Computed values

MgGeP$_{2}$ [Pna2$_{1}$]; PBEsol; unit cell volume (16 atoms) 352.0 Å³
LiPtIn$_{2}$ [Fm-3m]; r²SCAN+rVV10; conventional cell volume (Z = 4) 276.3 Å³; volume per atom 17.27 Å³
VSbO$_{4}$ [C2/c]; r2SCAN; unit-cell volume (24 atoms) 318.0 Å³
CaCdVO$_{4}$ [Cm]; HSE06; unit-cell volume 190.2 Å³; number of formula units Z 2; volume per atom 13.59 Å³
InSeS [P2$_{1}$/c]; r²SCAN+rVV10; volume of the conventional unit cell 309.8 Å³; number of atoms in the cell 12; volume per atom 25.82 Å³
PbNiO$_{2}$ [C2/c]; r²SCAN+U; unit-cell volume (16 atoms) 285.9 Å³; volume per atom 17.87 Å³
Ti$_{2}$InAl$_{3}$ [Cmmm]; PET-OMat-S (machine-learned potential); volume of the unit cell 205.9 Å³; number of formula units Z 2
Zn3GeN [Pm-3m]; r2SCAN; unit cell volume 70.57 Å³; number of formula units Z 1